First-principles data

Task: estimate the r2SCAN result for the barium copper phosphide BaCuP2 (P2/m).
Answer: energy above hull 103 meV/atom, cohesive energy 3.87 eV/atom, states at Fermi level 0.25 per eV per atom, unenhanced Sommerfeld coefficient 2.32 mJ/(mol K²) and density 4.64 g/cm³

Task: estimate the r2SCAN result for the uranium plutonium nitride UPuN2 (R-3m).
Answer: energy above hull 0.0 meV/atom, cohesive energy 6.14 eV/atom, states at Fermi level 1.09 per eV per atom, unenhanced Sommerfeld coefficient 10.24 mJ/(mol K²), density 14.17 g/cm³ and formation energy with spin-orbit coupling -1.611 eV/atom

Q: What does r2SCAN give for the Fe-Ga compound FeGa (R-3m)?
A: The energy above hull is 11 meV/atom, the cohesive energy is 3.86 eV/atom, the states at Fermi level is 0.48 per eV per atom, the unenhanced Sommerfeld coefficient is 2.28 mJ/(mol K²) and the density is 7.85 g/cm³.

Q: What does r2SCAN give for the yttrium iron boride YFeB14 (Imma)?
A: The energy above hull is 68 meV/atom, the cohesive energy is 6.15 eV/atom, the states at Fermi level is 0.09 per eV per atom, the unenhanced Sommerfeld coefficient is 3.2 mJ/(mol K²) and the density is 3.86 g/cm³.

Q: What does r2SCAN give for the Ti-Rh-Ga compound Ti5Rh4Ga (P4/mmm)?
A: The energy above hull is 81 meV/atom, the cohesive energy is 5.50 eV/atom, the states at Fermi level is 1.05 per eV per atom, the unenhanced Sommerfeld coefficient is 24.7 mJ/(mol K²) and the density is 8.02 g/cm³.

Task: estimate the r2SCAN result for the vanadium cobalt arsenide VCoAs (P-62m).
Answer: energy above hull 28 meV/atom, cohesive energy 4.51 eV/atom, states at Fermi level 0.55 per eV per atom, unenhanced Sommerfeld coefficient 3.87 mJ/(mol K²) and density 7.88 g/cm³

Task: estimate the r2SCAN result for the Mn-Pd-Pt compound MnPd4Pt (Cmmm).
Answer: energy above hull 0.0 meV/atom, cohesive energy 4.51 eV/atom, states at Fermi level 0.64 per eV per atom, unenhanced Sommerfeld coefficient 9.06 mJ/(mol K²), density 12.54 g/cm³ and formation energy with spin-orbit coupling -0.288 eV/atom

Q: What does r2SCAN+rVV10 give for Y6Bi2SbTe3 (C2/m)?
A: The energy above hull is 6 meV/atom, the cohesive energy is 4.87 eV/atom, the states at Fermi level is 0.39 per eV per atom, the unenhanced Sommerfeld coefficient is 11.0 mJ/(mol K²), the density is 6.76 g/cm³ and the formation energy with spin-orbit coupling is -1.407 eV/atom.